DFT results

Formula  Symmetry  Case  Functional  Remark  Result
Ba1 La1 Nb1 O6 Zn1  P1, triclinic  -  DFT-r2SCAN  -  bulk over shear modulus 2.44; longitudinal sound speed 5.83 km/s; transverse sound speed 3.00 km/s; mean sound speed 3.36 km/s; Debye temperature 423 K; minimum lattice thermal conductivity 1.2 W/(m K)
Pd2 S3  Pmmn, orthorhombic  -  r2SCAN+rVV10 shifted to the HSE06 gap  -  calculated onset above band gap 0.83 eV; onset of direct absorption at 10 per μm 2.16 eV; direct absorption at 589 nm 5.8 per μm; efficiency of an ideal solar cell 0.5 μm thick by direct absorption 15.1 %
C22H24Eu2O16  P-1  -  r2SCAN+rVV10  -  electron mass within layers 36 m_e; electron density of states mass 9.0 m_e; effective density of conduction states at 300 K 6.8e+20 per cm³; distance to the next conduction band of its spin 0.00 eV; distance to the conduction bottom of the other spin 3.28 eV; hole mass 17 m_e
NiIrCuGa  Pmmm  -  DFT-r2SCAN  -  states at the Fermi level 0.68 per eV per atom
Mn3Ru  Immm  -  DFT-r2SCAN  -  net moment 0.0 μB per atom
Mg2 Rh1 Sc2  I4/mmm, tetragonal  -  DFT-r2SCAN  -  plasma frequency 3.88 eV; rms Fermi velocity 4.66 ×10⁵ m/s; resistivity times mean free path 16.8 ×10⁻¹⁶ Ω m²; lowest plasma frequency 2.85 eV; highest plasma frequency 4.30 eV; resistivity times mean free path along best axis 14.4 ×10⁻¹⁶ Ω m²
Li5 Mn7 O16  R3, rhombohedral  -  r2SCAN+U  -  largest atomic moment 3.94 μB; magnetisation 0.73 T; lead of parallel spins over the best other order -2 meV per magnetic atom
Hg1 Se1 Sn1  P3m1, trigonal  -  DFT-PBEsol  -  energy of formation -0.2 eV per atom
B1 H1 O4 Zn2  P2_1, monoclinic  -  r2SCAN shifted to the HSE06 gap  -  refractive index at 589 nm (at 41° from a) 1.57; refractive index at 589 nm (along b) 1.64; refractive index at 589 nm (at 49° from c) 1.65
(101) Co3 Ni2 Pd1 surface  P4/mmm, tetragonal  4.9 Å thick film  PBEsol+DMFT  -  largest lasting moment of a d shell in the paramagnet 1.581 μB; largest instantaneous moment of a d shell 1.878 μB; mass enhancement of the quasiparticles 3.740
Ce2 Mn1 Rb2 Se6  C2/m, monoclinic  -  r2SCAN+rVV10 shifted to the HSE06 gap  -  calculated onset above band gap 0.04 eV; onset of direct absorption at 10 per μm 1.54 eV; direct absorption at 589 nm 8.3 per μm; efficiency of an ideal solar cell 0.5 μm thick by direct absorption 31.2 %
Bi1 Cu1 S4 Zr1  Imma, orthorhombic  electrons in the conduction band  HSE06 + SOC  -  Seebeck coefficient at 300 K (doping 1e+18 per cm³) -394 μV/K; Seebeck coefficient at 300 K (doping 1e+19 per cm³) -207 μV/K; Seebeck coefficient at 300 K (doping 1e+20 per cm³) -85 μV/K; Seebeck coefficient at 300 K (doping 1e+21 per cm³) -22 μV/K
Zn2Cr3O8  P63mc  at 600 K  r2SCAN+U  -  lattice thermal conductivity 3.9 W/(m K); isotopically pure lattice thermal conductivity 4.0 W/(m K); lattice thermal conductivity in 100 nm grains 3.2 W/(m K); lattice thermal diffusivity 1.1 mm²/s; isochoric heat capacity 3.67 MJ/(m³ K); heat capacity weighted anharmonic linewidth percent of frequency 4.0
Ba1 Cl8 Hf1 Li2  C2/m, monoclinic  -  r2SCAN+rVV10  -  energy above hull 93 meV/atom; cohesive energy 4.19 eV/atom; density 3.23 g/cm³; formation energy with spin-orbit coupling -2.299 eV/atom
Pb1 S1 Se3 Sn2 Zn1  Cm, monoclinic  -  DFT-r2SCAN  -  volume 28 Å³ per atom
Li1 N1 S1 Sr2  P4/mmm, tetragonal  -  DFT-PBEsol  doubtful: the gap is so narrow that the bands may be inverted  mean electron mass 0.20 electron masses
(001) Co1 F12 O4 S2 Sb2 surface  P-1, triclinic  F termination above F and O, from the bulk band edges  DFT-HSE06  -  surface ionization energy 9.1 eV
FePt5  P-62m  -  DFT-r2SCAN  -  permittivity at 633 nm (ε1) -14; permittivity at 633 nm (ε2) 25
Se4 W1 Zn1  C2/c, monoclinic  -  rVV10  -  lowest optical phonon at the zone centre (negative if imaginary) 22.64 cm⁻¹
Ca1 Cl2 Cs1 H1  P4/mmm, tetragonal  -  r2SCAN+rVV10  -  mean Bader charge (Cs) 0.85 e; mean Bader charge (Ca) 1.57 e; mean Bader charge (H) -0.75 e; mean Bader charge (Cl) -0.84 e
Ga4 Ni3  Ia-3d, cubic  -  DFT-r2SCAN  -  absorption of a small sphere in water (400 to 700 nm) 19 μm²/μm³; absorption of a small sphere in water (700 to 1350 nm) 6.1 μm²/μm³
half-Heusler titanium nickel tin  -  valence-band holes  HSE06 + SOC  -  Seebeck coefficient at 600 K (doping 1e+18 per cm³) 187 μV/K; Seebeck coefficient at 600 K (doping 1e+19 per cm³) 520 μV/K; Seebeck coefficient at 600 K (doping 1e+20 per cm³) 339 μV/K; Seebeck coefficient at 600 K (doping 1e+21 per cm³) 149 μV/K
C20H16Br2  P-1, triclinic  (001)-plane biaxial strain: -1.5%  rVV10  -  mean electron mass 1.45 electron masses
Cu2Zn(SO3)2·2H2O  P2_1/c, monoclinic  -  DFT-r2SCAN  -  electron density of states mass 2.1 m_e; effective density of conduction states at 300 K 7.7e+19 per cm³; distance to the next conduction band 0.00 eV; hole mass 14 m_e; hole density of states mass 19 m_e; effective density of valence states at 300 K 2e+21 per cm³
La2 O5 Ti1  Pnma, orthorhombic  aluminum substitutional on titanium  r2SCAN with HSE06 band edges  -  emission width at 300 K (electron capture at charge 0) 0.76 eV
F1 Mn3 O5  P2/m, monoclinic  -  r2SCAN+U  -  states at the Fermi level 0.16 per eV per atom
Fe1 Mn1 Si2  Fm-3m, cubic  -  DFT-r2SCAN  -  bulk modulus 262 GPa
Pb(111) in contact with Al-terminated γ-LiAlO2-type LiAlO2(101)  -  -  r2SCAN+rVV10  -  spacing 1.86 Å
B2 Mg3 O8 Pt1  C2/m, monoclinic  electrons in the conduction band  HSE06 + SOC  The electrons are so heavy that they may hop rather than move in bands, which the calculation assumes  Seebeck coefficient at 900 K (doping 1e+18 per cm³) -848 μV/K; Seebeck coefficient at 900 K (doping 1e+19 per cm³) -650 μV/K; Seebeck coefficient at 900 K (doping 1e+20 per cm³) -451 μV/K; Seebeck coefficient at 900 K (doping 1e+21 per cm³) -250 μV/K
Cs2Ba2TeO6  C2/m  -  DFT-r2SCAN  -  electron mass (at 11° from [101]) 0.45 m_e; electron mass (along b) 0.54 m_e; electron mass (at 6° from [10−1]) 0.63 m_e
Bi2 F8 Fe1  C2/m, monoclinic  -  PBEsol+DMFT  -  largest lasting moment of a d shell in the paramagnet 3.919 μB; largest instantaneous moment of a d shell 3.929 μB
Mg14 Ni1 Zn1  P-6m2, hexagonal  -  DFT-r2SCAN  -  permittivity at 633 nm (ε1) -34; permittivity at 633 nm (ε2) 20